Calculated properties

compound, space group, case, experiment, theory, theoretical band gap Eg [eV]
La5Sc3Sb8, "R-3m, no. 166", at the lattice parameters of La5Y3Sb8, -, HSE06 hybrid DFT, 0.00
Ac2O2(O2), "C2/m, no. 12", -, -, r2SCAN meta-GGA, 3.11
Sc3V11C12, "C2/m, no. 12", -, -, r2SCAN meta-GGA, 0.00
RbCu4Cl7, "Pmn2_1, no. 31", -, -, r2SCAN+U+rVV10, 0.00
C10H10Ru, "Pnma, no. 62", [100]–[001] shear strain: +4.5%, -, DFT-LDA, 3.33
BaAuScTe3, "P2_1/m, no. 11", -, -, HSE06 hybrid DFT, 0.69
Na2PbP2O7, "P-1, no. 2", -, -, GW (G₀W₀@r2SCAN), 7.02
ordered Cs0.5Rb0.5CdSb0.5As0.5, "P1, no. 1", -, -, HISS, 0.68
Hf2IrPtCu2Al2, "P-4m2, no. 115", -, -, r2SCAN meta-GGA, 0.00
Na4MgU3N8, R-3m, -, -, HSE06 hybrid DFT, 2.68
La4AgZn2Al, C2, -, -, HSE06 hybrid DFT, 0.00
BiScF6, "R-3, no. 148", -, -, HSE06 hybrid DFT, 6.82
SnF3, "C2/c, no. 15", -, -, r2SCAN meta-GGA, 4.13
Pd3SnTe, Pmmn, -, -, HSE06 hybrid DFT, 0.00
RbUPuO6, "C2/m, no. 12", -, -, HSE06 hybrid DFT, 2.55
Li5Mn3O8, P1, -, -, HSE06 hybrid DFT, 2.54
TaAuPtNi, "I-4m2, no. 119", -, -, HSE06 hybrid DFT, 0.00
AlSiO3, "P-31m, no. 162", "(10-10) surface, 4.1 Å thick", -, HSE06 hybrid DFT, 4.39
Re3Se4Te2, P-3m1, -, -, rev-vdW-DF2, 0.00
MgNi3Si2, "P6_3/mmc, no. 194", -, -, r2SCAN meta-GGA, 0.00
Cu3TaTeSe2S, Cm, -, -, HSE06 hybrid DFT, 2.20
KUTiTe5, "Pmma, no. 51", -, -, r2SCAN+rVV10, 0.00
ZrPt2Se5Te, "Cm, no. 8", "ultrathin sheet, 2 monolayers", -, HSEsol, 1.02
rock-salt CdTe, -, +1.5% biaxial strain parallel to (110), unstrained CdTe (F-43m): band gap 1.44 eV (298 K), MS-B86bl, 0.00